DFT results

Formula; Space group; System; Functional; Remark; Average volume per atom [Å³ per atom]
La4BiAsTe2; P2/m; -; r2SCAN+rVV10; -; 33.4
RbKBa2P2; P-4m2; 1 + 1 superlattice; DFT-PBEsol; -; 36.8
MgCd2Zn2O5; P1; -3% biaxial strain in the (001) plane; SevenNet-0 (machine-learned potential); -; 13.8
Zn2Ni12CuAg; Cmmm; -1.5% biaxial strain in the (001) plane; PET-OMat-S (machine-learned potential); -; 11.4
Zn2SnGeAs4; I-4; 1 + 1 superlattice; hybrid DFT (HSE06); doubtful: a label or description may not fit the structure that was computed; 24.1
Ta2V2CN; Imm2; -; DFT (r2SCAN); -; 12.5
Fe4AlGe; P3m1; -; OFR2; -; 11.3
CaMnCuGe2; I-4m2; -; DFT (r2SCAN); -; 18.2
Rh2FeIn; P4/mmm; -; DFT (r2SCAN); -; 14.9
CuAuSn; R-3m; -; GAM; -; 21.2
FrCrVF6; Imma; -; r2SCAN+U; -; 16.0
SrTe2; Pa-3; -; r2SCAN+U+rVV10; -; 40.4